First-principles data

With DFT-r2SCAN, we obtain for hexagonal GdAuSn (P6$_{3}$mc) a density of states at the Fermi level of 0.12 per eV per atom.
Calculations on rock-salt cerium arsenide with r2SCAN+rVV10 yield a density of states at the Fermi level of 0.92 per eV per atom.
Calculations on orthorhombic Mg$_{4}$In$_{2}$Ga (Cmcm) with DFT-r2SCAN yield a density of states at the Fermi level of 0.38 per eV per atom.
With DFT-r2SCAN, we obtain for tetragonal SrMg$_{6}$Ga$_{2}$ (P4/mmm) a density of states at the Fermi level of 0.35 per eV per atom.
With DFT-r2SCAN, we obtain for hexagonal Hf$_{6}$RhSb$_{2}$ (P$\bar{6}$2m) a density of states at the Fermi level of 0.51 per eV per atom.
Calculations on cubic Ti$_{2}$MnCu (Fm$\bar{3}$m) with DFT-r2SCAN yield a density of states at the Fermi level of 0.88 per eV per atom.
Calculations on rhombohedral Ti$_{3}$V$_{3}$Ga$_{2}$ (R32) with DFT-r2SCAN yield a density of states at the Fermi level of 0.75 per eV per atom.
With DFT-r2SCAN, we obtain for Hf2Mn3Ga (P63/mmc) a density of states at the Fermi level of 0.74 per eV per atom.
Calculations on rhombohedral Ti$_{4}$SnSe$_{8}$ (R$\bar{3}$m) with DFT-r2SCAN yield a density of states at the Fermi level of 0.49 per eV per atom.
With DFT-r2SCAN, we obtain for Ti4InC3 (P63/mmc) a density of states at the Fermi level of 0.26 per eV per atom.
With DFT-r2SCAN, we obtain for Co4Ir5 (I4/mmm) a density of states at the Fermi level of 1.05 per eV per atom.
With DFT-r2SCAN, we obtain for VCrMn2 (P4/mmm) a density of states at the Fermi level of 0.34 per eV per atom.
With DFT-r2SCAN, we obtain for orthorhombic Mn (manganese) (Cmcm) a density of states at the Fermi level of 0.53 per eV per atom.
Calculations on YScRu4 (F-43m) with DFT-r2SCAN yield a density of states at the Fermi level of 0.84 per eV per atom.
Calculations on Co8FeS8 (Fm-3m) with DFT-r2SCAN yield a density of states at the Fermi level of 0.34 per eV per atom.
Calculations on MgIn2 (Immm) with DFT-r2SCAN yield a density of states at the Fermi level of 0.37 per eV per atom.
With DFT-r2SCAN, we obtain for tetragonal Mn$_{3}$GeN (I4/mcm) a density of states at the Fermi level of 0.39 per eV per atom.
Calculations on RhPt3Sb4 (P2/m) with DFT-r2SCAN yield a density of states at the Fermi level of 0.41 per eV per atom.
Calculations on tetragonal La$_{5}$Pt$_{2}$In (I4/mcm) with DFT-r2SCAN yield a density of states at the Fermi level of 0.88 per eV per atom.
With DFT-r2SCAN, we obtain for tetragonal YMnFeB$_{2}$ (I$\bar{4}$m2) a density of states at the Fermi level of 0.43 per eV per atom.
Calculations on monoclinic V$_{4}$Al$_{5}$ (C2/m) with DFT-r2SCAN yield a density of states at the Fermi level of 0.38 per eV per atom.
With DFT-r2SCAN, we obtain for tetragonal YMg$_{2}$Sn (P4/mmm) a density of states at the Fermi level of 0.31 per eV per atom.
Calculations on rhombohedral CaMgAu$_{4}$Zn$_{2}$ (R$\bar{3}$m) with DFT-r2SCAN yield a density of states at the Fermi level of 0.31 per eV per atom.
Calculations on triclinic Cu$_{7}$Zn$_{4}$Ga (P$\bar{1}$) with DFT-r2SCAN yield a density of states at the Fermi level of 0.26 per eV per atom.